Simulation summary

Formula, Space group, Case, Functional, Remark, Result
K3YV2O8, P-3m1, electrons, r²SCAN with spin–orbit coupling, -, highest power factor normalised by the relaxation time at 300 K 10 ×10¹⁰ W/(m K² s); highest power factor normalised by the relaxation time at 600 K 22 ×10¹⁰ W/(m K² s); highest power factor normalised by the relaxation time at 900 K 27 ×10¹⁰ W/(m K² s)
orthorhombic platinum tin telluride (PtSnTe), Pca2_1, -, r²SCAN with spin–orbit coupling, "The undoped crystal's own electrons and holes change the coefficient by 10 μV/K or more up to 10¹⁹ per cm³ at 300 K, up to 10²⁰ at 600 K and up to 10²⁰ at 900 K, and the second set's often at heavier doping and lower temperature too. Those values hang on the gap, and on giving electrons and holes the same relaxation time. r2SCAN usually makes a gap too narrow. HSE06 gives these bands a gap of 0.17 eV", intrinsic electrical conductivity in the a direction divided by the relaxation time at 300 K 0.89 ×10¹⁸ per Ω m s; intrinsic electrical conductivity in the a direction divided by the relaxation time at 600 K 4.2 ×10¹⁸ per Ω m s; intrinsic electrical conductivity in the a direction divided by the relaxation time at 900 K 9.4 ×10¹⁸ per Ω m s; b-axis electrical conductivity per relaxation time σ/τ of the undoped material at 300 K 0.75 ×10¹⁸ per Ω m s; b-axis electrical conductivity per relaxation time σ/τ of the undoped material at 600 K 3.5 ×10¹⁸ per Ω m s; b-axis electrical conductivity per relaxation time σ/τ of the undoped material at 900 K 8.2 ×10¹⁸ per Ω m s